Computed values

| Formula | Space group | Method | ΔHf [eV/atom] |
|---|---|---|---|
| LiSiBO4 | C2221 | DFT (r2SCAN) | -2.75 |